DFT results

RbBF₄ (rubidium tetrafluoroborate) (space group F4̄3m, no. 216); DFT (PBE); formation energy: -2.95 eV/atom; vs expt.: RbBF4 (Pnma): formation enthalpy = -1880 kJ/mol
LiI (lithium iodide) (space group P6₃mc, no. 186); PBEsol+SOC (remark: doubtful: it includes the strain energy of another functional's geometry); total energy with respect to the NaCl-type structure: 10.46 meV per atom
CaGaGe (space group P63/mmc); r2SCAN, for the best-conducting or the mean polarisation; energy ħω_pl of the lowest plasma resonance (highest-conductivity or mean polarisation): 13.73 eV
trigonal Na₃InCl₆; DFT (PBE); mass per unit volume: 2.45 g cm⁻³; energy above the lowest-energy combination of other phases: -15 meV per atom; cohesive energy per atom: 3.00 eV/atom